compound; symmetry; system; theory; remark; result
Ag₂In₂Te₃S; #5; conduction-band electrons; r2SCAN with spin–orbit coupling; The undoped crystal's own electrons and holes change the coefficient by 10 μV/K or more up to 10¹⁸ per cm³ at 900 K, and the second set's often at heavier doping and lower temperature too. Those values hang on the gap, and on giving electrons and holes the same relaxation time. r2SCAN usually makes a gap too narrow. HSE06 gives these bands a gap of 0.94 eV; highest power factor over relaxation time (with a coefficient of at least 100 microvolt per K, 900 K) 5.5 ×10¹⁰ W/(m K² s)
Ag₃P₁₁; #8; Ag monovacancy (V_Ag), site 2a at 0 0 0, in the growth that favours it most; r2SCAN with HSE06 band edges; From another starting structure this defect rearranged the whole cell, so a lower form exists, its energies are upper limits, and its levels may be wrong; formation energy with Fermi level in mid gap 0.27 eV
monoclinic As₂Te₃ (100)/cubic AgBr (100) junction; -; -; r2SCAN+rVV10 with HSE06 band edges; -; "valence offset (film less substrate) 0.602 eV; conduction offset (film less substrate) -0.677 eV"
RaAgPoF; #129; (100) face, 7.0 Å film; HSE06; -; calculated band gap 1.21 eV
Li8Ti4O11; P1; -; r2SCAN+U; -; "electron mass (at 7° from c) 3.9 m_e; electron mass (at 14° from the normal to the bc plane) 4.8 m_e; electron mass (at 18° from b) 7.5 m_e"
BaY(PO₄)₂; #12; -; r2SCAN and HSE06; -; "electronic permittivity 3.52; ionic permittivity 6.53; refractive index 1.88; birefringence 0.734; reflectance below the gap 0.093; electronic polarisability 20.8 Å³ per formula unit"
Gd₃ONSe₂; #12; -; r²SCAN; -; "field gradient Vzz (O) -1.60 ×10²¹ V/m²; field gradient's asymmetry (O) 0.71; quadrupole coupling size (O) 0.992 MHz; highest NQR line (O) 0.275 MHz; field gradient Vzz (N) -1.65 ×10²¹ V/m²; field gradient's asymmetry (N) 0.09"
MgZn₂WN₄; #121; -; PBEsol; doubtful; hole mass (harmonic mean over directions) 0.881 m_e